DFT results

DFT (r2SCAN) gives Ni3Sn4 [R-3m] a 50 K vibrational entropy of 27.3 J/(mol K), a 100 K vibrational entropy of 90.3 J/(mol K), a 200 K vibrational entropy of 189.7 J/(mol K), a 298 K vibrational entropy of 254.8 J/(mol K), a 600 K vibrational entropy of 373.8 J/(mol K) and a 1000 K vibrational entropy of 462.0 J/(mol K). When Ni3Sn4 (δ, C2/m) is measured, the standard entropy is 257.9 J/(mol K) (298 K).

DFT (r2SCAN) predicts that orthorhombic GaIn2Ni2 [No. 71] has a hull distance of 69 meV atom⁻¹, an atomisation energy per atom of 3.61 eV/atom, a density of states at the Fermi level of 0.40 per eV per atom, an unrenormalized Sommerfeld coefficient γ0 of 4.70 mJ/(mol K²) and a calculated density of 8.68 g/cm3.

DFT (r2SCAN) predicts that LaFe4Ge6 [I-42m] has a hull distance of 120 meV atom⁻¹, an atomisation energy per atom of 4.29 eV/atom, a density of states at the Fermi level of 0.11 per eV per atom, an unrenormalized Sommerfeld coefficient γ0 of 3.0 mJ/(mol K²) and a calculated density of 7.49 g/cm3.

DFT (r2SCAN) gives LiInRh4O8 [F-43m] an isochoric heat capacity CV at T = 50 K of 27 J/(mol K), an isochoric heat capacity CV at T = 100 K of 83 J/(mol K), an isochoric heat capacity CV at T = 200 K of 193 J/(mol K), an isochoric heat capacity CV at T = 298 K of 258 J/(mol K), an isochoric heat capacity CV at T = 600 K of 322 J/(mol K) and an isochoric heat capacity CV at T = 1000 K of 339 J/(mol K).

r2SCAN+rVV10 predicts that triclinic Ag3Cr(NH3)6(CN)6·2H2O [No. 2] has a 50 K vibrational entropy of 106 J/(mol K), a 100 K vibrational entropy of 262 J/(mol K), a 200 K vibrational entropy of 547 J/(mol K), a 298 K vibrational entropy of 773 J/(mol K), a 600 K vibrational entropy of 1251 J/(mol K) and a 1000 K vibrational entropy of 1679 J/(mol K).

DFT (r2SCAN) gives Mg2PtGe [P63/mmc] a hull distance of 11 meV atom⁻¹, an atomisation energy per atom of 3.85 eV/atom, a density of states at the Fermi level of 0.18 per eV per atom, an unrenormalized Sommerfeld coefficient γ0 of 1.68 mJ/(mol K²), a calculated density of 7.46 g/cm3 and a formation energy per atom including spin-orbit coupling of -0.600 eV/atom.

DFT (r2SCAN) gives monoclinic Ag5Pt4 [No. 8] a hull distance of 50 meV atom⁻¹, an atomisation energy per atom of 4.14 eV/atom, a density of states at the Fermi level of 0.67 per eV per atom, an unrenormalized Sommerfeld coefficient γ0 of 14.22 mJ/(mol K²), a calculated density of 15.01 g/cm3 and a formation energy per atom including spin-orbit coupling of -0.015 eV/atom.

r2SCAN+rVV10 predicts that orthorhombic F2GeO [No. 52] has a 50 K vibrational entropy of 14.0 J/(mol K), a 100 K vibrational entropy of 34.8 J/(mol K), a 200 K vibrational entropy of 70.4 J/(mol K), a 298 K vibrational entropy of 98.0 J/(mol K), a 600 K vibrational entropy of 156.4 J/(mol K) and a 1000 K vibrational entropy of 204.4 J/(mol K).

DFT (r2SCAN) predicts that Ca2NiSi3 [Fmmm] has a hull distance of 8 meV atom⁻¹, an atomisation energy per atom of 4.41 eV/atom, a density of states at the Fermi level of 0.37 per eV per atom, an unrenormalized Sommerfeld coefficient γ0 of 5.22 mJ/(mol K²) and a calculated density of 3.11 g/cm3.

PBEsol+DMFT predicts that cubic Co2SiTi [No. 225] has a Sommerfeld coefficient of 21.544 mJ/(mol K²).

DFT (r2SCAN) predicts that tetragonal CuZr3 [No. 123] has a 50 K vibrational entropy of 18.4 J/(mol K), a 100 K vibrational entropy of 57.6 J/(mol K), a 200 K vibrational entropy of 116.0 J/(mol K), a 298 K vibrational entropy of 153.6 J/(mol K), a 600 K vibrational entropy of 222.0 J/(mol K) and a 1000 K vibrational entropy of 272.8 J/(mol K).

DFT (r2SCAN) predicts that tetragonal Mn2Pt9Ru [No. 123] has a hull distance of 24 meV atom⁻¹, an atomisation energy per atom of 5.66 eV/atom, a density of states at the Fermi level of 0.67 per eV per atom, an unrenormalized Sommerfeld coefficient γ0 of 19.0 mJ/(mol K²), a calculated density of 18.05 g/cm3 and a formation energy per atom including spin-orbit coupling of -0.315 eV/atom.

PBEsol+DMFT gives hexagonal CoHf3SSeTi3 [No. 174] a Sommerfeld coefficient of 13.977 mJ/(mol K²).

DFT (r2SCAN) gives tetragonal AsMgRh2 [No. 123] a hull distance of 119 meV atom⁻¹, an atomisation energy per atom of 4.36 eV/atom, a density of states at the Fermi level of 0.34 per eV per atom, an unrenormalized Sommerfeld coefficient γ0 of 3.20 mJ/(mol K²) and a calculated density of 8.88 g/cm3.

r2SCAN+rVV10 gives monoclinic NP2SSr6 [No. 14] a hull distance of 82 meV atom⁻¹, an atomisation energy per atom of 3.95 eV/atom, a density of states at the Fermi level of 0.22 per eV per atom, an unrenormalized Sommerfeld coefficient γ0 of 5.2 mJ/(mol K²) and a calculated density of 3.72 g/cm3.

DFT (r2SCAN) predicts that orthorhombic Si2Y3 [No. 71] has a hull distance of 110 meV atom⁻¹, an atomisation energy per atom of 5.04 eV/atom, a density of states at the Fermi level of 0.61 per eV per atom, an unrenormalized Sommerfeld coefficient γ0 of 7.20 mJ/(mol K²) and a calculated density of 4.46 g/cm3.